Task: estimate the r2SCAN meta-GGA result for monoclinic Ag3Sc2GeSe6 (C2/m, #12).
Answer: ρλ along the worst axis 72.6 ×10⁻¹⁶ Ω m²

Task: estimate the r2SCAN meta-GGA result for tetragonal Hf2RhGe2 (P4/mbm, #127).
Answer: ρλ along the worst axis 76.4 ×10⁻¹⁶ Ω m²

Q: What does r2SCAN meta-GGA give for CaPd5P2 (Immm)?
A: The ρλ along the worst axis is 21.2 ×10⁻¹⁶ Ω m².

Q: What does r2SCAN meta-GGA give for tetragonal Ba2Rh3PtSn4 (P-4m2, #115)?
A: The ρλ along the worst axis is 63.4 ×10⁻¹⁶ Ω m².

Task: estimate the r2SCAN meta-GGA result for orthorhombic La3Au9In2 (Immm, #71).
Answer: ρλ along the worst axis 25.1 ×10⁻¹⁶ Ω m²

Task: estimate the r2SCAN meta-GGA result for Pt2NbGa (P63/mmc).
Answer: ρλ along the worst axis 24.8 ×10⁻¹⁶ Ω m²

Task: estimate the r2SCAN meta-GGA result for tetragonal ScTa4Ru5 (P4/mmm, #123).
Answer: ρλ along the worst axis 28.9 ×10⁻¹⁶ Ω m² and spin polarization of the current 13 %

Q: What does r2SCAN meta-GGA give for orthorhombic La3Pd2In9 (Immm, #71)?
A: The ρλ along the worst axis is 52.3 ×10⁻¹⁶ Ω m².

Task: estimate the r2SCAN+U+rVV10 result for trigonal CsCaMn2Br8 (P-3, #147).
Answer: ρλ along the worst axis 94.9 ×10⁻¹⁶ Ω m² and spin polarization of the current 100 %

Q: What does r2SCAN meta-GGA give for PtCuAg (P3m1)?
A: The ρλ along the worst axis is 13.6 ×10⁻¹⁶ Ω m².

Q: What does r2SCAN meta-GGA give for trigonal BaCaPd2Ga2 (P-3m1, #164)?
A: The ρλ along the worst axis is 91.3 ×10⁻¹⁶ Ω m².

Q: What does r2SCAN meta-GGA give for tetragonal MoMn2GeN (P4/mmm, #123)?
A: The ρλ along the worst axis is 12.1 ×10⁻¹⁶ Ω m².

Task: estimate the r2SCAN+rVV10 result for Ca4YTe5 (I4/mmm).
Answer: ρλ along the worst axis 340 ×10⁻¹⁶ Ω m²

Task: estimate the r2SCAN meta-GGA result for Sc5Ni4Ge4Si2 (Immm).
Answer: ρλ along the worst axis 60.0 ×10⁻¹⁶ Ω m²

Task: estimate the r2SCAN meta-GGA result for Zr3Ni2AuAl3 (P-62m).
Answer: ρλ along the worst axis 42.4 ×10⁻¹⁶ Ω m²

Q: What does r2SCAN meta-GGA give for orthorhombic HfNiIrPt (Pmmm, #47)?
A: The ρλ along the worst axis is 22.7 ×10⁻¹⁶ Ω m² and the spin polarization of the current is -18 %.